Crystal & Space group & Method & Result \\
\hline
W2Pt2Se5Te3 & P3m1 & r²SCAN+rVV10 & unit cell volume 282.0 Å³; number of formula units Z 1 \\
MgAl2 & P63/mmc & DFT-r2SCAN & unit cell volume 219.2 Å³; number of atoms in the cell 12 \\
NbV2CrN4 & Cmmm & PET-OMat-S (machine-learned potential) & conventional cell volume (Z = 2) 150.1 Å³ \\
NaNiVO4 & Cmcm & DFT-PBEsol & volume of the conventional unit cell 316.5 Å³; number of formula units Z 4; volume per atom 11.30 Å³ \\
InAlAsSb & R3m & DFT-PBE & volume of the unit cell (hexagonal axes) 354.5 Å³; number of formula units Z 3; volume per atom 29.54 Å³ \\
Y3Mg3PtCuGa & P-6 & DFT-r2SCAN & volume of the unit cell (Z = 1) 195.9 Å³; volume per atom 21.77 Å³ \\
SnWF5 & C2/c & r²SCAN+U & cell volume V (28 atoms) 423.6 Å³ \\
TaNb4N5 & Amm2 & PET-MAD-S 1.6 (machine-learned potential) & unit cell volume 218.0 Å³; number of formula units Z 2 \\